Q: What does r2SCAN+U give for Co<sub>3</sub>O<sub>4</sub> (space group I222)?
A: The cell volume is 180.9 Å³ and the number of formula units Z is 2.

Q: What does DFT (r2SCAN) give for PtNiGd<sub>2</sub>O<sub>6</sub> (space group P2<sub>1</sub>/c)?
A: The conventional cell volume is 233.4 Å³ and the number of atoms in the cell is 20.

Task: estimate the DFT (PBEsol) result for GaIn<sub>2</sub>BSb<sub>2</sub>P<sub>2</sub> (space group Pmm2).
Answer: unit cell volume (Z = 1) 190.8 Å³

Q: What does PET-OMat-S (machine-learned potential) give for InTl<sub>2</sub>Br<sub>4</sub>Cl (space group I4mm) (remark: doubtful: it relaxed to a cell whose proportions differ from the given one's by over 8%)?
A: The cell volume (Z = 2) is 673.6 Å³.

Q: What does r2SCAN+rVV10 give for Hg<sub>5</sub>SCl<sub>4</sub> (space group P-1)?
A: The volume of the conventional unit cell (20 atoms) is 527.6 Å³ and the volume per atom is 26.38 Å³.

Q: What does DFT (r2SCAN) give for NbCsSe<sub>3</sub> (space group Pm-3m)?
A: The unit-cell volume (Z = 1) is 137.4 Å³.

Q: What does DFT (r2SCAN) give for HfO<sub>2</sub> (space group Pmn2<sub>1</sub>)?
A: The conventional cell volume (Z = 2) is 66.87 Å³.

Task: estimate the hybrid DFT (HSE06) result for Ga<sub>2</sub>Mn<sub>7</sub>O<sub>6</sub> (space group C2/m).
Answer: unit cell volume (Z = 2) 404.8 Å³